DFT results

formula & space group & case & functional & result \\
\hline
Mn2Sc2O7 & Fd-3m & - & GW (G0W0@r²SCAN) & calculated band gap 3.2 eV \\
TiAl3N4 & Pm-3m & on the lattice of Al3InN4 & r²SCAN & mean distance to the nearest neighbour 2.124 Å; mean distance from the Ti site to its 6 nearest neighbours 2.124 Å \\